With r²SCAN, quasi-harmonic to first order, we obtain for Ge4Ni6Sc (R-3m, No. 166) a mean linear thermal expansion at 300 K by r2SCAN of 16.2 10⁻⁶/K, a mean linear thermal expansion from 300 to 1000 K by r2SCAN of 17.0 10⁻⁶/K, a mean Grüneisen parameter at 300 K by r2SCAN of 2.50 and a thermal pressure coefficient at 300 K by r2SCAN of 7.78 MPa/K.
Calculations on Al2MnPu (Cmcm, No. 63) with r²SCAN, quasi-harmonic to first order yield a mean linear thermal expansion at 300 K by r2SCAN of 18.53 10⁻⁶/K, a mean Grüneisen parameter at 300 K by r2SCAN of 1.59 and a thermal pressure coefficient at 300 K by r2SCAN of 3.41 MPa/K.